Simulation summary

compound	symmetry	case	method	remark	γ [mJ/(mol K²)]
BaCo2Sb2	Fmmm	-	PBEsol+DMFT	-	30.455
Y2TiFe3Ge4	C222	on the lattice of Y2MnFe3Ge4	PBEsol+DMFT	-	79.16
SnTiVN4	Cmc21	-	PBEsol+DMFT	-	9.044
Ga2TiZr2	P4/mbm	-	PBEsol+DMFT	-	26.700
Sn5Co2Y4	C2/m	-	PBEsol+DMFT	-	21.88
AgTi2	Cmmm	-	PBEsol+DMFT	-	18.738
Ni7CuAg2Ca2	Pm	-	PBEsol+DMFT	-	63.79
TiGeSe	P4/nmm	-	PBEsol+DMFT	-	1.494
V4SiTe8	F-43m	-	PBEsol+DMFT	-	108.62
TiCu2Al	P63/mmc	-	PBEsol+DMFT	-	4.580
VP2S6	R3	-	PBEsol+DMFT	-	66.771
AuTa4	-	(001) film, roughly 11 Å in thickness, a {110} face of the cubic parent, outermost tantalum substituted with niobium	PBEsol+DMFT	-	10.070
Co4TiZr3Ge4	Pm	ε_[100] = +2.4%, uniaxial	PBEsol+DMFT	-	26.23
AuMo2C	R-3m	-	PBEsol+DMFT	-	7.132
Cr3WTa4N4	Amm2	-	PBEsol+DMFT	doubtful: differences from other cells or methods may come from unequal k-meshes, smearings or other settings	9.83
ZnPtNiMg	F-43m	in the MgIrPtZn lattice	PBEsol+DMFT	-	6.132
VW3C4	Cmm2	-	PBEsol+DMFT	-	8.344
Mn2B2Ge	Cmmm	-	PBEsol+DMFT	-	29.460
Rh3CaGe2	P6/mmm	-	PBEsol+DMFT	-	6.486
CoMn2V	Fm-3m	-	PBEsol+DMFT	-	157.32
Ni2Ir7	P-31m	-	PBEsol+DMFT	-	27.288
MoWTa6	Fmmm	-	PBEsol+DMFT	-	21.544
SnVSe4	C2/m	sheet, 1L	PBEsol+DMFT	-	20.412
Pt3Ru	P4/mmm	-	PBEsol+DMFT	-	13.216